Simulation summary

Mg2SeI2, two-dimensional crystal; PBEsol+D3; VBM depth below vacuum 6.1 eV
CaMgAu (101) (Pnma), terminated by CaAu over Ca; r²SCAN; γ_surf 0.8 J/m2
ordered SrTe0.25Se0.75 (P2/c); r2SCAN+rVV10; calculated minimum direct band gap with spin-orbit coupling 2.18 eV
Tl2UV2S6 (C2/m); r²SCAN; saturation magnetization 0.27 T
Sr6Bi2PN (P2_1/c); r2SCAN+rVV10; elastic stiffness constant C11 65.7 GPa; elastic stiffness constant C12 29.8 GPa; elastic stiffness constant C13 27.1 GPa; elastic stiffness constant C22 64.3 GPa; elastic stiffness constant C23 21.0 GPa; elastic stiffness constant C33 80.1 GPa
La3GaO6 (Cmc2_1); r2SCAN+rVV10; volumetric mass density 6.18 g/cm3; decomposition energy ΔE_d (compound minus competing phases) 2 meV/atom; energy of cohesion 6.67 eV per atom
SnPt3Se8 (C2/m); HSE06; calculated E_g 0.6 eV
LaRhZnIn3 (Pmma); r²SCAN; main component V_zz of the EFG tensor at Zn -10.2 ×10²¹ V/m²; EFG asymmetry parameter η at the Zn site 0.01; magnitude of the Zn quadrupole coupling constant 30.2 MHz; highest pure quadrupole resonance frequency of zinc 9.06 MHz